Crystal  Method  Remark  Result
hexagonal silicon nitride (10-10) with a Sc<sub>5</sub>Si<sub>3</sub> (10-10) overlayer  r²SCAN+rVV10 with HSE06 band edges  this method failed a lab check: a barrier's change between two metals on one substrate  n-type Schottky barrier 3.05 eV; p-type Schottky barrier 2.74 eV
LaPd<sub>5</sub> in contact with gallium arsenide (001)  r²SCAN with HSE06 band edges  this method failed its lab check  n-type Schottky barrier 0.79 eV; p-type Schottky barrier 0.44 eV
lithium bromide (110) with a lanthanum antimonide (100) overlayer  r²SCAN+rVV10 with HSE06 band edges  this method failed a lab check: a barrier's change between two metals on one substrate  n-type Schottky barrier 2.34 eV; p-type Schottky barrier 3.79 eV
indium fluoride (0001) with a vanadium aluminum carbide (0001) overlayer  r²SCAN+rVV10 with HSE06 band edges  this method failed a lab check: a barrier's change between two metals on one substrate  n-type Schottky barrier 0.12 eV; p-type Schottky barrier 6.32 eV
titanium dioxide (110) (P4<sub>2</sub>/mnm) with an ErMg (110) overlayer  r²SCAN+rVV10 with HSE06 band edges  this method failed a lab check: a barrier's change between two metals on one substrate; 4f levels left out  n-type Schottky barrier 0.352 eV; p-type Schottky barrier 3.02 eV
Nb<sub>2</sub>CS<sub>2</sub>/1L-TiS<sub>3</sub> contact  r²SCAN+rVV10 with HSE06 band edges  this method failed a lab check: a barrier's change between two contacts, against spectra  n-type Schottky barrier 0.867 eV; p-type Schottky barrier 0.248 eV
Au(111) on SrMoO4(112) (scheelite structure)  r²SCAN+rVV10 with HSE06 band edges  -  n-type Schottky barrier 1.96 eV
FePt3 on 3C-SiC(001)  r²SCAN with HSE06 band edges  this method failed its lab check  n-type Schottky barrier 0.75 eV; p-type Schottky barrier 1.47 eV